Simulation summary

compound	symmetry	case	functional	result
Zr2Ni2InBi	I-42d	-	r2SCAN	bulk modulus 121 GPa
SnBe2Sr2O6	R-3m	119Sn nuclear gamma resonance (NGR) spectrum	r2SCAN	isomer shift against CaSnO3 or SnO2 (Sn) -0.03 mm/s; quadrupole splitting (Sn) 0.26 mm/s; field gradient Vzz (Sn) -3.18 ×10²¹ V/m²; field gradient's asymmetry (Sn) 0.00